rhombohedral SiAs<sub>2</sub>Te<sub>4</sub> [R-3m, No. 166], electron transport | HSE06 + spin-orbit coupling | Seebeck coefficient at 900 K (doping 1e+18 per cm³) -52 μV/K | Seebeck coefficient at 900 K (doping 1e+19 per cm³) -63 μV/K | Seebeck coefficient at 900 K (doping 1e+20 per cm³) -143 μV/K | Seebeck coefficient at 900 K (doping 1e+21 per cm³) -128 μV/K
monoclinic YCuTeS [P2<sub>1</sub>/c, No. 14] | r2SCAN | distance to the next valence band 0.05 eV
tetragonal SmMnSbO [P4/nmm, No. 129], at 600 K | r2SCAN | frequency below which heat is carried (50%) 53 cm-1 | frequency below which heat is carried (90%) 329 cm-1
PbFCl-type BaBrF | r2SCAN | lattice thermal conductivity along a at 300 K by the Boltzmann equation in r2SCAN 2.65 W/(m K) | lattice thermal conductivity along b at 300 K by the Boltzmann equation in r2SCAN 2.65 W/(m K) | lattice thermal conductivity along c at 300 K by the Boltzmann equation in r2SCAN 1.73 W/(m K) | free path beyond which half of the heat is carried at 300 K by the Boltzmann equation in r2SCAN 11.3 nm | mean lattice thermal conductivity with one isotope of each element at 300 K by the Boltzmann equation in r2SCAN 2.36 W/(m K) | share of the heat-carrying phonons' scattering that is by four-phonon collisions at 300 K by the Boltzmann equation in r2SCAN 14.9 %
Sr2GaTaO6 [C2/m], at 300 K | r2SCAN | frequency below which heat is carried (50%) 114 cm-1
Pnma BaSi<sub>2</sub>O<sub>5</sub>(100) covered by Fm-3m SnTe(111) | r2SCAN+rVV10 with HSE06 band edges | valence offset (film less substrate) 4.17 eV | conduction offset (film less substrate) -2.26 eV
monoclinic TeSe<sub>2</sub> [C2, No. 5] | rVV10 (remark: doubtful: it relaxed to a cell whose proportions differ from the given one's by over 8%) | lowest optical phonon at the zone centre (negative if imaginary) 100.1 cm⁻¹
rhombohedral LaNi<sub>2</sub>Ir [R-3m, No. 166] | r2SCAN | computed band gap 0.00 eV
orthorhombic MnFeB<sub>2</sub> [Pmc2<sub>1</sub>, No. 26] | r2SCAN | log moment slope with log volume 1.89 | hydrostatic bulk modulus 192 GPa
hexagonal Cs<sub>2</sub>K<sub>12</sub>Se<sub>7</sub> [P-6, No. 174] | r2SCAN+rVV10 | mean Bader charge (Cs) 0.76 e | mean Bader charge (K) 0.76 e | mean Bader charge (Se) -1.53 e
orthorhombic LaAuIn<sub>2</sub>Si [Imm2, No. 44] | HSE06 | lowest optical phonon at the zone centre (negative if imaginary) -62.22 cm⁻¹
tetragonal Ni<sub>14</sub>SnSb [P4/mmm, No. 123] | r2SCAN | field gradient Vzz (Sn) 2.05 ×10²¹ V/m² | field gradient's asymmetry (Sn) 0.00 | field gradient Vzz (Sb) 2.82 ×10²¹ V/m² | field gradient's asymmetry (Sb) 0.00 | quadrupole coupling size (Sb) 37.1 MHz | highest NQR line (Sb) 11.1 MHz
tetragonal Sc<sub>4</sub>RhIn<sub>3</sub> [P4/mmm, No. 123] | r2SCAN | computed band gap 0.00 eV
orthorhombic Dy<sub>2</sub>OS<sub>2</sub> [Pnma, No. 62], Mg<sub>Dy</sub> defect, site 4c at 0.16 0.25 0.76 | r2SCAN with HSE06 band edges (remark: further charges may be stable) | zero phonon line (electron capture at charge 0) 2.65 eV | relaxation energy (electron capture at charge 0) 0.87 eV | mean phonon energy (electron capture at charge 0) 32 meV | lower bound on the Huang Rhys factor (electron capture at charge 0) 27.2 | classical barrier to nonradiative capture (electron capture at charge 0) 0.91 eV | emission peak if radiative (electron capture at charge 0) 1.78 eV
hexagonal Sc<sub>6</sub>FeBi<sub>2</sub> [P-62m, No. 189] | r2SCAN | formation energy -0.46 eV/atom
tetragonal Sr<sub>4</sub>Zr<sub>3</sub>O<sub>10</sub> [I4/mmm, No. 139] | HSE06 | computed band gap 4.78 eV